Q: What does r2SCAN give for Al₅Ga₃O₁₂ in R3?
A: The unit cell volume (hexagonal axes) is 534.6 Å³, the number of formula units Z is 3 and the volume per atom is 8.910 Å³.

Q: What does HISS give for CoRhFeSi in F4̄3m?
A: The unit cell volume is 196.4 Å³ and the number of atoms in the cell is 16.

Q: What does PBEsol give for Ti5NbCo4 in P4/mmm?
A: The unit cell volume is 135.5 Å³, the number of formula units Z is 1 and the volume per atom is 13.55 Å³.

Task: estimate the r2SCAN result for ordered GeSe₀.₈Te₀.₂ in I4/mmm.
Answer: unit cell volume (20 atoms) 462.7 Å³

Task: estimate the r2SCAN result for PtMo₅Ta₆ in Immm.
Answer: unit cell volume (24 atoms) 398.2 Å³ and volume per atom 16.59 Å³

Q: What does r2SCAN give for Al₂Ag₂STe₂Se in C2?
A: The unit cell volume is 424.6 Å³ and the number of atoms in the cell is 16.

Q: What does rev-vdW-DF2 give for Al3B3N5Sb in P3m1?
A: The unit cell volume is 160.7 Å³ and the number of atoms in the cell is 12.

Q: What does r2SCAN+D3(BJ) give for ZnMgCd₄Se₅Te in Cm?
A: The unit cell volume (24 atoms) is 670.9 Å³.

Q: What does r2SCAN give for Na₂Sr₄O₁₀ in C2/m?
A: The unit cell volume (Z = 2) is 496.0 Å³.

Task: estimate the r2SCAN result for RuPbSrBaO₆ in F4̄3m (remark: not the ground state).
Answer: unit cell volume 584.8 Å³ and number of formula units Z 4

Q: What does HSE06 give for chalcopyrite SnZnAs₂?
A: The unit cell volume is 407.3 Å³ and the number of atoms in the cell is 16.

Task: estimate the MACE-MPA-0 (machine-learned potential) result for InMn₇Ti in Imm2 (remark: doubtful: it relaxed to a cell whose proportions differ from the given one's by over 8%).
Answer: unit cell volume 226.5 Å³ and number of atoms in the cell 18

Task: estimate the PBEsol result for zinc-blende ZnTe.
Answer: unit cell volume 223.2 Å³ and number of atoms in the cell 8

Task: estimate the HSE06+D3 result for NaPS₂ in C2/c.
Answer: unit cell volume 706.2 Å³ and number of atoms in the cell 32

Task: estimate the r2SCAN result for Rh₂SrB₂ in Fddd.
Answer: unit cell volume (40 atoms) 603.2 Å³ and volume per atom 15.08 Å³

Q: What does r2SCAN+rVV10 give for C12H12N2O8S in P-1?
A: The unit cell volume is 648.2 Å³ and the number of formula units Z is 2.